- CoNiPd₂Cu (space group #107): DFT (r2SCAN) density 10.35 g cm⁻³, E_compound − E_competing phases 57 meV/atom, cohesive energy per atom 4.30 eV atom⁻¹, Fermi-level density of states 0.86 per eV per atom